First-principles data

r²SCAN+rVV10 gives Cs₄SrSn₃Se₉ (#146) an energy above the convex hull of 0.0 meV/atom, a cohesive energy of the solid of 3.50 eV per atom, a density ρ of 4.72 g/cm3 and a formation energy E_f calculated with spin–orbit coupling (SOC) of -1.159 eV per atom.

r²SCAN+rVV10 gives LaGeSe₃ (#14) a theoretical band gap Eg of 1.78 eV.

MACE-MPA-0 (machine-learned potential) gives V₁₀Fe (#12) a compression modulus of 208 GPa.

r²SCAN predicts that AgMnOSe (#129) has an EFG tensor eigenvalue Vzz for Ag of -1.74 ×10²¹ V/m², an EFG asymmetry (Ag) of 0.00, an EFG tensor eigenvalue Vzz for Mn of 2.38 ×10²¹ V/m², an EFG asymmetry (Mn) of 0.00, a modulus of the manganese nuclear quadrupole coupling e²Qq/h of 19.0 MHz and a highest nuclear quadrupole resonance frequency of manganese of 5.70 MHz.

r²SCAN predicts that BaAu₄Ge₁₂ (#204) has a Ba-5d N(EF) per eV per Ba atom of 0.10, an Au-5d N(EF) per eV per Au atom of 0.022, a Ge-4s N(EF) per eV per Ge atom of 0.015 and a Ge-4p N(EF) per eV per Ge atom of 0.28.

HLE16 gives a (110)-oriented surface of Cu₂HfSe₃ (#12) (film thickness 3.7 Å) a surface electron affinity χ of 5.53 eV.

GGA-PBEsol gives SiGeO4 (Cc) a lowest optical phonon frequency at Γ (imaginary shown as negative) of 31.21 cm-1, a mean clamped-ion dielectric constant of 2.491 and a polarization-averaged long-wavelength refractive index of 1.578.

r²SCAN+rVV10 gives NaZn₂AlTe₄ (#121) a mn* parallel to the (001) plane of 0.16 m_e and a me* along c of 0.19 m_e.